First-principles data

RPBE predicts that MoPt2-type VPt$_{2}$ (Immm, No. 71) has a unit cell volume (Z = 2) of 89.76 Å³.

r2SCAN gives LaYMg (I4mm, No. 107) a volume of the conventional unit cell (6 atoms) of 191.2 Å³ and a volume per atom of 31.87 Å³.

MACE-MPA-0 (machine-learned potential) gives V$_{2}$GaS$_{4}$ (Fd$\bar{3}$m, No. 227) (remark: not the ground state) a unit cell volume (Z = 8) of 1021 Å³.

LDA gives La$_{2}$AlGe$_{2}$ (Cmcm, No. 63) a unit cell volume of 474.0 Å³, a number of atoms in the cell of 20 and a volume per atom of 23.70 Å³.